Task: estimate the r2SCAN+rVV10 result for Ba3FeUS6 (space group R-3c).
Answer: basal-plane hole effective mass 15 m0 and mh* along c 5.4 m0